Crystal & Space group & Method & Result \\
\hline
NiPd$_4$W & C2/c, No. 15 & r2SCAN & 5d orbital population per W atom (occupied states) 4.8; W 5d-band center vs. E$_F$ (occupied states) -3.16 eV; 3d orbital population per Ni atom (occupied states) 8.8; Ni 3d-band center vs. E$_F$ (occupied states) -1.57 eV; 4d orbital population per Pd atom (occupied states) 9.2; Pd 4d-band center vs. E$_F$ (occupied states) -3.46 eV \\
C$_{12}$H$_4$O$_2$S$_5$ & P$\bar{1}$, No. 2 & r2SCAN+rVV10 & 2p orbital population per C atom (occupied states) 2.7; centre of gravity of the occupied C 2p states with respect to the top of the valence band -5.77 eV; 1s orbital population per H atom (occupied states) 0.7; centre of gravity of the occupied H 1s states with respect to the top of the valence band -7.41 eV; 2p orbital population per O atom (occupied states) 4.7; centre of gravity of the occupied O 2p states with respect to the top of the valence band -4.96 eV \\
NbTa$_4$V & C2/m, No. 12 & r2SCAN & 5d orbital population per Ta atom (occupied states) 4.0; Ta 5d-band center vs. E$_F$ (occupied states) -1.79 eV; 4d orbital population per Nb atom (occupied states) 4.4; Nb 4d-band center vs. E$_F$ (occupied states) -1.73 eV; 3d orbital population per V atom (occupied states) 3.8; V 3d-band center vs. E$_F$ (occupied states) -1.40 eV \\
Y3IrCu3 & C2/m & r2SCAN & 4d orbital population per Y atom (occupied states) 2.1; Y 4d-band center vs. E$_F$ (occupied states) -2.21 eV; 5d orbital population per Ir atom (occupied states) 8.3; Ir 5d-band center vs. E$_F$ (occupied states) -2.60 eV; 3d orbital population per Cu atom (occupied states) 9.7; Cu 3d-band center vs. E$_F$ (occupied states) -3.25 eV \\
CuHfInSTe$_2$ & Cmcm, No. 63 & r2SCAN & 3d orbital population per Cu atom (occupied states) 9.7; centre of gravity of the occupied Cu 3d states with respect to the top of the valence band -2.80 eV; 5s orbital population per In atom (occupied states) 1.8; centre of gravity of the occupied In 5s states with respect to the top of the valence band -3.76 eV; 5p orbital population per In atom (occupied states) 1.1; 5d orbital population per Hf atom (occupied states) 2.9 \\
TlYb & Pm$\bar{3}$m, No. 221 & r2SCAN & 5d orbital population per Yb atom (occupied states) 1.6; Yb 5d-band center vs. E$_F$ (occupied states) -3.34 eV; 4f orbital population per Yb atom (occupied states) 13.8; Yb 4f-band center vs. E$_F$ (occupied states) -0.38 eV; 6s orbital population per Tl atom (occupied states) 1.2; Tl 6s-band center vs. E$_F$ (occupied states) -6.88 eV \\
BaCoO$_2$ & P3$_1$21, No. 152 & r2SCAN+U & 5p orbital population per Ba atom (occupied states) 5.9; centre of gravity of the occupied Ba 5p states with respect to the top of the valence band -11.93 eV; 3d orbital population per Co atom (occupied states) 7.2; centre of gravity of the occupied Co 3d states with respect to the top of the valence band -3.02 eV; 2p orbital population per O atom (occupied states) 5.3; centre of gravity of the occupied O 2p states with respect to the top of the valence band -2.84 eV \\
Mn$_3$Rh$_5$ & Amm2, No. 38 & r2SCAN & 3d orbital population per Mn atom (occupied states) 5.5; Mn 3d-band center vs. E$_F$ (occupied states) -3.06 eV; 4d orbital population per Rh atom (occupied states) 8.3; Rh 4d-band center vs. E$_F$ (occupied states) -2.85 eV \\
C$_9$H$_6$CrO$_3$ ((benzene)tricarbonylchromium) & P2$_1$/m, No. 11 & r2SCAN+rVV10 & 3d orbital population per Cr atom (occupied states) 5.3; centre of gravity of the occupied Cr 3d states with respect to the top of the valence band -1.30 eV; 1s orbital population per H atom (occupied states) 0.7; centre of gravity of the occupied H 1s states with respect to the top of the valence band -6.65 eV; 2p orbital population per C atom (occupied states) 2.7; centre of gravity of the occupied C 2p states with respect to the top of the valence band -5.52 eV \\
Nd3CuSnS7 & P63 & r2SCAN & 5d orbital population per Nd atom (occupied states) 1.8; 3d orbital population per Cu atom (occupied states) 9.7; centre of gravity of the occupied Cu 3d states with respect to the top of the valence band -1.61 eV; 5s orbital population per Sn atom (occupied states) 1.2; centre of gravity of the occupied Sn 5s states with respect to the top of the valence band -8.67 eV; 5p orbital population per Sn atom (occupied states) 1.9 \\
Co$_4$GaHf & F$\bar{4}$3m, No. 216 & r2SCAN & 4p orbital population per Ga atom (occupied states) 2.7; Ga 4p-band center vs. E$_F$ (occupied states) -3.82 eV \\
AgO$_4$Te & P2/m, No. 10 & r2SCAN+rVV10 & 4d orbital population per Ag atom (occupied states) 9.3; centre of gravity of the occupied Ag 4d states with respect to the top of the valence band -2.99 eV; 5s orbital population per Te atom (occupied states) 0.8; centre of gravity of the occupied Te 5s states with respect to the top of the valence band -10.81 eV; 5p orbital population per Te atom (occupied states) 1.3; centre of gravity of the occupied Te 5p states with respect to the top of the valence band -6.46 eV \\
Sr2CuZn3 & Fmmm & r2SCAN & 3d orbital population per Cu atom (occupied states) 9.9; Cu 3d-band center vs. E$_F$ (occupied states) -2.91 eV; 3d orbital population per Zn atom (occupied states) 10; Zn 3d-band center vs. E$_F$ (occupied states) -7.41 eV \\
InPd$_2$Sr$_8$ & C2/m, No. 12 & r2SCAN & 4d orbital population per Pd atom (occupied states) 9.7; Pd 4d-band center vs. E$_F$ (occupied states) -2.75 eV; 5s orbital population per In atom (occupied states) 1.7; In 5s-band center vs. E$_F$ (occupied states) -4.97 eV; 5p orbital population per In atom (occupied states) 3.6; In 5p-band center vs. E$_F$ (occupied states) -0.94 eV \\
YBi2SbO8 & Cmmm & r2SCAN & 5s orbital population per Sb atom (occupied states) 0.7; Sb 5s-band center vs. E$_F$ (occupied states) -8.97 eV; 5p orbital population per Sb atom (occupied states) 1.1; Sb 5p-band center vs. E$_F$ (occupied states) -5.65 eV; 2p orbital population per O atom (occupied states) 5.0; O 2p-band center vs. E$_F$ (occupied states) -3.47 eV \\
NNb$_3$Ni & Cmcm, No. 63 & r2SCAN & 4d orbital population per Nb atom (occupied states) 4.0; Nb 4d-band center vs. E$_F$ (occupied states) -2.67 eV; 3d orbital population per Ni atom (occupied states) 8.7; Ni 3d-band center vs. E$_F$ (occupied states) -2.53 eV; 2p orbital population per N atom (occupied states) 4.0; N 2p-band center vs. E$_F$ (occupied states) -6.06 eV \\